compound	space group	system	method	ΔE_N (RPBE) [eV]
tetragonal Sc12ZrAl3	P4/mmm	(001)-oriented surface	RPBE	-3.30
orthorhombic DyTm2Ru2GaGe2	Cmcm	(010)-oriented surface	RPBE	-1.14
cubic Mn3Co8Si5	Pm-3m	(110)-oriented surface	RPBE	-0.57
Y2TiN3	I4/mmm	(001) surface	RPBE	0.26